{"compound": "cubic TaNb3B4", "space_group": "Pm-3m", "system": "+1.6% uniaxial deformation along [110]", "method": "WC", "calculated band gap [eV]": 0.00}
{"compound": "orthorhombic Li2MgCl4", "space_group": "Cmmm", "system": "in the Li2MgBr4 lattice", "method": "HSE06 hybrid DFT", "mean distance to the nearest neighbour [Å]": 2.597, "mean distance from the Cl site to its first shell of neighbours [Å]": 2.691}
{"compound": "VAu3", "space_group": "I4/mmm", "method": "MACE-MPA-0 (machine-learned potential)", "remark": "not the ground state; without LO-TO splitting", "highest zone-center phonon [cm-1]": 153}
{"compound": "tetragonal AgGaSnSe4", "space_group": "I-4", "method": "r2SCAN and r2SCAN+rVV10", "remark": "signs depend on the cell's orientation", "ions' part of the Pockels coefficient (r41) [pm/V]": -2.28, "ions' part of the Pockels coefficient (r63) [pm/V]": -0.82, "ions' part of the Pockels coefficient (r51) [pm/V]": 0.56, "ions' part of the Pockels coefficient (r13) [pm/V]": 0.28}
{"compound": "monoclinic Mg2IrGe2", "space_group": "C2/m", "method": "r2SCAN meta-GGA", "interband ε2 (0.5 eV)": 58, "interband ε2 (0.75 eV)": 40, "interband ε2 (1 eV)": 25, "interband ε2 (1.25 eV)": 19, "interband ε2 (1.5 eV)": 17, "interband ε2 (2 eV)": 15}
{"compound": "monoclinic GaHfCl5", "space_group": "C2/c", "method": "r2SCAN+rVV10", "electron density of states mass [m_e]": 1.4, "effective density of conduction states at 300 K [per cm³]": 3.9e+19, "distance to the next conduction band [eV]": 0.00, "hole mass [m_e]": 1.8, "hole density of states mass [m_e]": 4.5, "effective density of valence states at 300 K [per cm³]": 2.4e+20}
{"compound": "orthorhombic BaCu3Al2", "space_group": "Cmcm", "method": "r2SCAN meta-GGA", "formation energy [eV/atom]": -0.25}
{"compound": "cubic CoIr7", "space_group": "Fm-3m", "method": "r2SCAN meta-GGA", "reflectance (450 nm) [%]": 74, "reflectance (550 nm) [%]": 72, "reflectance (633 nm) [%]": 74, "reflectance (650 nm) [%]": 74}
{"compound": "tetragonal FeCo3Ga2", "space_group": "P4/mmm", "method": "r2SCAN meta-GGA", "density [g/cm³]": 8.85}
{"compound": "non-crystalline GeAsTeSe (atomic ratio Ge:As:Te:Se = 16:18:11:55)", "method": "r2SCAN+rVV10", "remark": "a learned potential made the glass", "density [g/cm³]": 4.502, "Young's modulus [GPa]": 16.8, "mean coordination": 2.51, "mean bond length [Å]": 2.441, "formation energy [eV/atom]": -0.0989}
{"compound": "orthorhombic CaFeRh", "space_group": "Imma", "method": "r2SCAN meta-GGA", "plasma frequency [eV]": 2.68, "rms Fermi velocity [×10⁵ m/s]": 2.51, "resistivity times mean free path [×10⁻¹⁶ Ω m²]": 19.4, "lowest plasma frequency [eV]": 2.40, "highest plasma frequency [eV]": 3.05, "resistivity times mean free path along best axis [×10⁻¹⁶ Ω m²]": 13.9}
{"compound": "tetragonal NaAgZnSnS4", "space_group": "I-4", "method": "DFT (PBEsol)", "shear modulus (Hill average) [GPa]": 14.86, "Young's modulus (Hill average) [GPa]": 40.65, "highest zone-centre vibration of the computed cell [cm⁻¹]": 336.4, "energy of mixing from Ag2ZnSnS4 and Na2ZnSnS4 in the I-42m structure [meV/atom]": 1.109, "Poisson's ratio (Hill average)": 0.368}
{"compound": "monoclinic InSiTe2S", "space_group": "C2", "system": "P = 1 GPa", "method": "PET-OMat-S+D3(BJ) (machine-learned potential)", "lowest optical phonon at the zone centre (negative if imaginary) [cm⁻¹]": 29.68}
{"compound": "orthorhombic La2Ni3Si6", "space_group": "Cmmm", "method": "r2SCAN meta-GGA", "reflectance (450 nm) [%]": 46, "reflectance (550 nm) [%]": 48, "reflectance (633 nm) [%]": 47, "reflectance (650 nm) [%]": 47}
{"compound": "trigonal Ti3TaAl2C2", "space_group": "P3m1", "method": "r2SCAN meta-GGA", "shear modulus [GPa]": 130, "Young's modulus [GPa]": 307, "Poisson ratio": 0.18, "density [g/cm³]": 6.00, "hydrostatic bulk modulus [GPa]": 162, "universal anisotropy index": 0.02}
{"compound": "monoclinic Ba6TeSe2S3", "space_group": "C2/m", "system": "temp. 300 K", "method": "r2SCAN+rVV10", "frequency below which heat is carried in 100 nm grains (50%) [cm-1]": 49, "frequency below which heat is carried in 100 nm grains (90%) [cm-1]": 92}
{"compound": "monoclinic Cs4CdZnGe2", "space_group": "C2/m", "system": "biaxially strained by -1.5% in the (001) plane", "method": "r2SCANh", "calculated smallest direct gap [eV]": 1.025}
{"compound": "trigonal Cr2AsTe6", "space_group": "P-31m", "method": "r2SCAN+rVV10", "nearest neighbours (Cr–Te) [Å]": 2.71, "nearest neighbours (As–Te) [Å]": 2.88}
{"compound": "orthorhombic Sn4Sb2TeSe", "space_group": "Fmm2", "method": "r2SCAN+rVV10", "interband ε2 (3 eV)": 12, "interband ε2 (5 eV)": 3.2}
{"compound": "monoclinic Na2Te2O5", "space_group": "C2/c", "method": "r2SCAN meta-GGA", "electron Frohlich coupling": 4.77, "electron polaron binding [meV]": 230, "hole Frohlich coupling": 4.93, "hole polaron binding [meV]": 250, "mean longitudinal polar phonon [meV]": 45}
{"compound": "trigonal V10Si6P", "space_group": "P-31m", "method": "r2SCAN meta-GGA", "field gradient Vzz (Si) [×10²¹ V/m²]": 3.27, "field gradient's asymmetry (Si)": 0.81, "field gradient Vzz (P) [×10²¹ V/m²]": -1.66, "field gradient's asymmetry (P)": 0.00}
{"compound": "VNi2Ru", "space_group": "P4/mmm", "method": "r2SCAN meta-GGA", "electrons per atom (filled shells, V 3d)": 3.9, "band centre from the Fermi level (filled shells, V 3d) [eV]": -2.72, "electrons per atom (filled shells, Ni 3d)": 8.8, "band centre from the Fermi level (filled shells, Ni 3d) [eV]": -2.40, "electrons per atom (filled shells, Ru 4d)": 7.4, "band centre from the Fermi level (filled shells, Ru 4d) [eV]": -3.19}
{"compound": "rhombohedral CsIF6", "space_group": "R-3", "method": "DFT (PBEsol)", "mean electronic relative permittivity": 2.350, "long-wavelength refractive index (mean over directions)": 1.533, "birefringence (extraordinary less ordinary index)": 0.023}
{"compound": "MgZr2Ru5B2", "space_group": "P4/mbm", "method": "r2SCAN meta-GGA", "unscreened plasma energy of free electrons [eV]": 3.38, "least unscreened plasma energy over polarisations [eV]": 2.58, "lowest plasmon [eV]": 17.76, "sunlight absorbed by an opaque piece [%]": 43, "daylight through a 10 nm film [%]": 26, "width of hyperbolic range [eV]": 0.00}
{"compound": "cubic MgNiCuZn", "space_group": "F-43m", "system": "P = 10 GPa", "method": "r2SCAN meta-GGA", "volume [Å³/atom]": 12.0}
{"compound": "orthorhombic ScZr5Al6", "space_group": "Immm", "method": "r2SCAN meta-GGA", "elastic constant (C11) [GPa]": 167, "elastic constant (C12) [GPa]": 78.5, "elastic constant (C13) [GPa]": 70.4, "elastic constant (C22) [GPa]": 145, "elastic constant (C23) [GPa]": 79.7, "elastic constant (C33) [GPa]": 167}
{"compound": "hexagonal Rb3NaIr2O9", "space_group": "P6_3/mmc", "method": "r2SCAN meta-GGA", "magnetic moment [μB/atom]": 0.00}
{"compound": "monoclinic LaV3O9", "space_group": "P2_1/m", "method": "r2SCAN meta-GGA", "vibrational free energy (50 K) [meV/atom]": 74, "vibrational free energy (100 K) [meV/atom]": 73, "vibrational free energy (200 K) [meV/atom]": 63, "vibrational free energy (298 K) [meV/atom]": 46, "vibrational free energy (600 K) [meV/atom]": -40, "vibrational free energy (1000 K) [meV/atom]": -209}
{"compound": "orthorhombic MnInGaO4", "space_group": "Imma", "method": "r2SCAN+U", "hole mass (along b) [m_e]": 1.1, "hole mass (along a) [m_e]": 1.5}
{"compound": "cubic AlN", "space_group": "F-43m", "method": "r2SCAN meta-GGA", "rms displacement along one axis at 298 K (Al) [Å]": 0.055, "rms displacement along one axis at 298 K (N) [Å]": 0.058}
{"compound": "tetragonal Pd3PtS4", "space_group": "P4_2/m", "system": "(100)-oriented surface, outermost layer half a plane of Pd, subsurface Pd and 2 S, from the bulk band edges", "method": "HSE06 hybrid DFT", "surface electron affinity [eV]": 4.98}
{"compound": "rhombohedral ZnSiN2", "space_group": "R3m", "method": "DFT (PBEsol)", "electron effective mass [m_e]": 0.23}